Compound; Symmetry; Functional; Result
tetragonal La2RhBi4; P-4m2; r2SCAN+rVV10; "interband ε2 at 3 eV 11; interband ε2 at 5 eV 7.3"
monoclinic CrPd2Cu6; C2/m; PBEsol+DMFT; "largest long-lived d-shell local moment in the paramagnetic state 4.063 μB; max. d-shell μ_inst 4.185 μB"